We ran rMS-RPBEl on tilasite (CaMgAsO$_{4}$F) (at 8 GPa) and found that its calculated band gap is 4.75 eV.

We ran r²SCAN on intermetallic Ni$_{9}$Ga$_{2}$Al [P4/mmm, #123] and found that its average partial charge on nickel by Bader partitioning is -0.33 e, its average partial charge on gallium by Bader partitioning is 0.46 e and its average partial charge on aluminum by Bader partitioning is 2.05 e.

When Ag1 Al1 Se1 Te1 [I2$_{1}$2$_{1}$2$_{1}$, #24] is calculated with r²SCAN+rVV10, the mean vibrational wavenumber of the Ag sublattice is 74 cm⁻¹, the mean vibrational wavenumber of the Al sublattice is 296 cm⁻¹, the mean vibrational wavenumber of the Te sublattice is 113 cm⁻¹ and the mean vibrational wavenumber of the Se sublattice is 145 cm⁻¹.

When Ru$_{8}$GaGe$_{2}$ (ruthenium gallium germanide) [Immm, #71] is calculated with GGA-PBEsol, the Debye temperature from elastic constants is 359.6 K.

When NaTiBr$_{4}$ (sodium titanium bromide) [P2/m, #10] is calculated with HSE, the calculated minimum direct band gap is 2.86 eV.

When Ge4Se3Te [Pm] (-0.8% uniaxial strain along [010]) is calculated with rev-vdW-DF2, the m$_{h}$* (harmonic average over directions) is 0.320 m_0, the total energy per atom referenced to zero strain is 0.228 meV atom⁻¹ and the uniaxial stress (tension positive) is -0.382 GPa.

We ran HSE on AuHfN (gold hafnium nitride) [I4/mmm, #139] and found that its calculated band gap in the presence of spin-orbit coupling is 0.00 eV.

When Ru2IrO5 [Pmn21] is calculated with r²SCAN, the volume per atom is 10.8 A^3/atom.